First-principles data

Bi2 Cu1 O4 [P4/ncc, #130] by DFT (r2SCAN) -> cell volume 422.2 Å³, number of formula units Z 4, volume per atom 15.08 Å³
Ga1 W1 [Cmcm, #63] by HISS -> volume of the unit cell (Z = 4) 119.6 Å³